We ran r2SCAN on FeCuZn2 [P4/mmm] (remark: metallic, and in good metals electrons carry most of the heat) and found that its bulk over shear modulus is 2.86, its longitudinal sound speed is 4.84 km/s, its transverse sound speed is 2.37 km/s, its mean sound speed is 2.66 km/s, its Debye temperature is 341 K and its minimum lattice thermal conductivity is 0.99 W/(m K).